DFT results

With DFT (PBE), we obtain for trigonal SiGe in P3m1 a unit cell volume (6 atoms) of 132.6 Å³ and a volume per atom of 22.10 Å³. Calculations on hexagonal AuZn in P63/mmc with MACE-MPA-0 (machine-learned potential) yield a unit cell volume of 76.14 Å³ and a number of atoms in the cell of 4. Calculations on monoclinic NiGa in C2/m with DFT (r2SCAN) yield a cell volume of 211.0 Å³ and a number of formula units Z of 8. With rev-vdW-DF2, we obtain for half-Heusler ScAuSn in F-43m a conventional cell volume of 270.1 Å³ and a number of formula units Z of 4. Calculations on tetragonal MgZn2Te3 in P-4m2 with DFT (r2SCAN) yield a conventional cell volume (Z = 2) of 362.8 Å³. With DFT (r2SCAN), we obtain for Ba6AuIn2N in P21/c a volume of the conventional unit cell of 800.6 Å³, a number of formula units Z of 2 and a volume per atom of 40.03 Å³. Calculations on WRu2 in P63/mmc with DFT (PBEsol) yield a unit cell volume (Z = 2) of 84.87 Å³ and a volume per atom of 14.15 Å³. With rVV10, we obtain for Sn2S2SeTe in Cm a cell volume V of 646.4 Å³ and a number of atoms in the cell of 24. Calculations on orthorhombic NbOTe in Cmmm with SevenNet-0 (machine-learned potential) yield a cell volume V (12 atoms) of 225.6 Å³ and a volume per atom of 18.80 Å³. Calculations on trigonal RbAgSeCl6 in P312 with r2SCAN+rVV10 yield a cell volume (Z = 1) of 272.8 Å³. With DFT (r2SCAN), we obtain for perovskite CdTiO3 in Pnma a cell volume V (Z = 4) of 221.2 Å³. Calculations on rhombohedral MnAu in R-3m with DFT (PBEsol) (remark: not the ground state) yield a cell volume V (hexagonal axes, Z = 3) of 96.46 Å³.